Simulation summary

Calculations on the TiSi2-type RuAl2 (010) surface (outermost layer Al, subsurface Ru, from the bulk band edges) with DFT-r2SCAN yield a surface electron affinity of 4.2 eV.
With DFT-r2SCAN, we obtain for the orthorhombic Gd3AlO6 (110) surface (space group Cmc21) (outermost layer O, subsurface Gd, O and Al, from the bulk band edges) a surface electron affinity of 0.8 eV.
Calculations on the tetragonal MgNi2O4 (110) surface (space group I41/a) (outermost layer a half-occupied layer of Mg, subsurface O, from the bulk band edges) with DFT-HSE06 yield a surface electron affinity of 4.2 eV.
Calculations on the triclinic C9H7NaO7 (111) surface (space group P-1) (outermost layer H, subsurface H (out of HO), NaC2, O (out of HO) and O, from the bulk band edges) with r2SCAN+rVV10 yield a surface electron affinity of 2.7 eV.
Calculations on the orthorhombic CaMgGe (001) surface (space group Pnma) (thickness t = 8.3 Å) with DFT-PBEsol yield a surface electron affinity of 2.7 eV.
Calculations on the rhombohedral Cu3VTeS3 (11-20) surface (space group R3m) (outermost layer Cu, subsurface S, from the bulk band edges) with DFT-r2SCAN yield a surface electron affinity of 3.6 eV.
With DFT-HSE06, we obtain for the monoclinic Mg2Si2AsP3 (100) surface (space group C2) (outermost layer a half-occupied layer of P, subsurface MgSi, from the bulk band edges) a surface electron affinity of 4.2 eV.
As measured, PbS (Fm-3m) has a surface electron affinity of 4.6 eV (300 K). Calculations on the (11-20) surface of PbS (space group P63/mmc) (12.2 Å film) with DFT (LDA) yield a surface electron affinity of 4.0 eV.
Calculations on the rhombohedral manganese(II) carbodiimide (11-20) surface (space group R-3m) (outermost layer MnCN2, subsurface MnCN2, from the bulk band edges) with DFT-r2SCAN yield a surface electron affinity of 2.6 eV.
Calculations on the (-111) surface of C26H28CdN4O8 (space group P-1) (ending in H over H (out of C3H), C, HO (out of H2O2N), H (out of CH3), CH2 (out of CH3), H, HO, HON (out of H2O2N), CH, H, CH2, 3 C (out of C3H), N, C3H and 3 C, from the bulk band edges) with DFT-HSE06 yield a surface electron affinity of 2.0 eV.
Calculations on the monoclinic Sn2Nb2O7 (010) surface (space group C2/m) (outermost layer Sn, subsurface 2 O, from the bulk band edges) with DFT-HSE06 yield a surface electron affinity of 3.0 eV.
Calculations on the monoclinic Pb2Cd2S3Te (010) surface (space group Cm) (thickness t = 6.1 Å) with DFT-r2SCAN yield a surface electron affinity of 3.2 eV.
Calculations on the triclinic Bi2S6O21 (10-1) surface (space group P-1) (outermost layer O, subsurface O (out of S2O2), O, O, S2O (out of S2O2) and 2 O, from the bulk band edges) with DFT-r2SCAN yield a surface electron affinity of 3.9 eV.
Calculations on the orthorhombic Eu2GeB2O8 (110) surface (space group Pbcn) (outermost layer O (out of GeO2), subsurface GeO (out of GeO2) and BO, from the bulk band edges) with DFT-r2SCAN yield a surface electron affinity of 7.0 eV.
Calculations on the (0001) surface of BiAsSe3 (space group R3m) (ending in Se over As, from the bulk band edges) with DFT-HSE06 yield a surface electron affinity of 5.0 eV.
With DFT-PBEsol, we obtain for the tetragonal K2LiScCl6 (100) surface (space group I4/m) (thickness t = 10.3 Å) a surface electron affinity of 3.7 eV.